Task: estimate the self-consistent phonons (a learned potential corrected by r²SCAN+rVV10, on DFT's structure as the potential relaxed it when warm) result for hexagonal Rb$_{3}$Sb [P6$_{3}$/mmc].
Answer: dynamical stabilization temperature (SCPH, r2SCAN-corrected potential) 0.0 K, lowest cell-doubling ω$_{static}$ (SCPH, 300 K, r2SCAN-corrected MLP) 13 cm⁻¹, static frequency of the lowest Γ-point optical phonon at room temperature from SCPH with an r2SCAN-corrected potential 29 cm⁻¹, minimum static SCPH frequency in the supercell at room temperature with a machine-learned potential corrected to r2SCAN 8 cm⁻¹, S$_{vib}$ (300 K, SCPH, r2SCAN-corrected MLIP) 232.0 J/(mol K) and vibrational contribution to the free energy at room temperature by SCPH with an interatomic potential corrected to the r2SCAN level -103.7 meV/atom

Q: What does DFT (PBEsol) give for rock-salt CaSe [Fm-3m]?
A: The average linear CTE at room temperature is 14.62 ppm/K, the mode-averaged Grüneisen parameter at room temperature is 1.466, the constant-pressure heat capacity at room temperature is 48.48 J/(mol K) and the entropy (298.15 K) is 69.86 J/(mol K).
Experiment gives it a heat capacity of 11.5 cal/(mol K) (298.15 K) and a standard entropy of 67 J/(mol K) (B1, 298.15 K).

Task: estimate the PET-OMAD-S (machine-learned potential) result for cubic Pd$_{3}$Ir [Pm$\bar{3}$m].
Answer: average linear CTE at room temperature 10.26 ppm/K, mode-averaged Grüneisen parameter at room temperature 2.527, constant-pressure heat capacity at room temperature 97.24 J/(mol K) and entropy (298.15 K) 137.32 J/(mol K)

Task: estimate the DFT (PBEsol) result for body-centered cubic Mo.
Answer: average linear CTE at room temperature 5.136 ppm/K, mode-averaged Grüneisen parameter at room temperature 1.692, constant-pressure heat capacity at room temperature 23.79 J/(mol K) and entropy (298.15 K) 28.85 J/(mol K)
In experiments on it, the linear thermal expansion coefficient is 4.8 10⁻⁶/K (bcc, 273 to 373 K), the Grüneisen parameter is 1.63 (298 K, heat capacity taken from Debye model, expansion and bulk modulus), the heat capacity is 24.06 J/(mol K) (298 K) and the standard entropy is 6.8 cal/(mol K) (298 K).

Task: estimate the r²SCAN, harmonic, at constant volume result for LaNiGe3 [I4mm].
Answer: harmonic vibrational heat capacity at 298 K calculated with r2SCAN 118.5 J/(mol K)

Q: What does PBEsol, harmonic give for orthorhombic HfGe$_{2}$ [Cmcm] (element: Ge)?
A: The edge ratio ν$_{high}$/ν$_{low}$ of the lowest-frequency vibrational band gap calculated with PBEsol (1 if no gap opens) is 1, the PBEsol zero-point energy is 28.7 meV/atom, the phonon entropy at 298 K calculated with the PBEsol functional is 103.5 J/(mol K), the isochoric heat capacity at T = 298 K from harmonic lattice dynamics (DFT-PBEsol) is 71.1 J/(mol K), the average Ge vibrational frequency (PBEsol) is 171 cm⁻¹ and the DFT-PBEsol per-axis ⟨u²⟩^(1/2) of Ge at T = 298 K is 0.074 Å.

Task: estimate the PET-OMAD-S (machine-learned potential) result for chalcopyrite GaCuTe$_{2}$.
Answer: minimum optical phonon frequency ω$_{min}$ at the Γ point (imaginary modes negative) 50.28 cm⁻¹, average linear CTE at room temperature 8.525 ppm/K, mode-averaged Grüneisen parameter at room temperature 0.919, constant-pressure heat capacity at room temperature 96.64 J/(mol K) and entropy (298.15 K) 164.00 J/(mol K)
When GaCuTe2 (I-42d) is measured, the linear thermal expansion coefficient is 6.9 10⁻⁶/K (chalcopyrite, 300 K).

Task: estimate the DFT (PBEsol) result for AlB2-type VB$_{2}$ [P6/mmm].
Answer: entropy (298.15 K) 30.63 J/(mol K)
When it is measured, the standard entropy is 30.12 J/(mol K) (298.15 K).

Q: What does a learned potential, harmonic, on a structure that the potential relaxed and DFT didn't give for monoclinic AlMg$_{4}$NaP$_{4}$ [C2/m]?
A: The ω$_{upper}$/ω$_{lower}$ of the lowest phonon gap (MLIP, 1 if none) is 1, the zero-point energy from a machine-learned potential is 44.5 meV/atom and the MLIP vibrational entropy S$_{vib}$ at 298 K is 256 J/(mol K).

Q: What does PET-OMAD-S (machine-learned potential) give for hexagonal VTaN$_{2}$ [P$\bar{6}$m2]?
A: The entropy (298.15 K) is 60.64 J/(mol K).

Q: What does harmonic phonons (r²SCAN+U, with PBEsol+U's Born charges) give for Li2VO3 [C2/c]?
A: The S$_{vib}$ (298 K, r2SCAN+U) is 88.8 J/(mol K), the lowest vibrational frequency among modes that double the unit cell (r2SCAN with Hubbard U, negative for an unstable mode) is 99 cm⁻¹, the ω$_{upper}$/ω$_{lower}$ of the lowest-lying phonon gap (r2SCAN+U, 1 if none) is 1.04, the highest Γ-point phonon frequency without LO-TO splitting (r2SCAN+U) is 864 cm⁻¹, the wavenumber of the largest imaginary mode at the r²SCAN+U level (written as negative, 0 if absent) is 0 cm⁻¹ and the lowest optical phonon frequency at Γ from r2SCAN+U (negative if imaginary) is 184 cm⁻¹.

Task: estimate the DFT (PBEsol) result for bcc W.
Answer: average linear CTE at room temperature 4.390 ppm/K, mode-averaged Grüneisen parameter at room temperature 1.692, constant-pressure heat capacity at room temperature 24.18 J/(mol K) and entropy (298.15 K) 33.04 J/(mol K)
Experiment gives it a linear thermal expansion coefficient of 4.5 10⁻⁶/K (bcc, wire), a Grüneisen parameter of 1.62 (bcc), a heat capacity of 24.3 J/(mol K) (300 K) and a standard entropy of 7.8 cal/(mol K) (Na type (bcc), 298 K).